{"compound": "BaV3O8", "space_group": "P-1, #2", "method": "r²SCAN+U", "rms displacement u_rms of O along [100] at T = 298 K [angstrom]": 0.101, "√⟨u_b²⟩ of O at 298 K [angstrom]": 0.101, "rms displacement of O along c at 298 K [angstrom]": 0.117}